Calculated properties

When monoclinic BeV₂F₁₂ (space group P2₁) is calculated with r2SCAN+U+rVV10, the unit cell volume (30 atoms) is 327.3 Å³. When PdBi3 (space group P-3m1) is calculated with r2SCAN, the unit cell volume is 228.1 Å³ and the number of atoms in the cell is 8. When rhombohedral VSnO₂ (space group R3̄m) is calculated with r2SCAN+rVV10, the unit cell volume (hexagonal axes, Z = 3) is 160.4 Å³. We ran r2SCAN on Sr3N2Te (space group P4/mmm) and found that its unit cell volume (Z = 1) is 152.6 Å³. We ran HSE06+D3 on MgGa2Te4 (space group R-3m) and found that its unit cell volume (hexagonal axes) is 648.8 Å³ and its number of formula units Z is 3. We ran r2SCAN+D3(BJ) on trigonal Sn₂GeSe₆ (space group P3̄1m) and found that its unit cell volume is 227.3 Å³ and its number of formula units Z is 1. We ran PBE on trigonal AuCuGe₂ (space group P3̄m1) and found that its unit cell volume is 71.75 Å³, its number of formula units Z is 1 and its volume per atom is 17.94 Å³. When tetragonal Ca₂Sc₈Pt₉ (space group I4/mmm) is calculated with r2SCAN, the unit cell volume (38 atoms) is 726.6 Å³. When hexagonal zinc telluride (space group P6₃mc) is calculated with PBEsol, the unit cell volume is 111.8 Å³ and the number of atoms in the cell is 4. We ran BEEF-vdW on tetragonal Nb₄Ag (space group I4/m) and found that its unit cell volume (Z = 2) is 183.9 Å³ and its volume per atom is 18.39 Å³. We ran r2SCAN+SOC on MoNb3C2N2 (space group P4/mmm) and found that its unit cell volume is 86.22 Å³ and its number of atoms in the cell is 8. When tetragonal Ni₁₁Ru₁₁Al₂₀Te₂ (space group P4̄m2) is calculated with r2SCAN, the unit cell volume (Z = 1) is 598.0 Å³.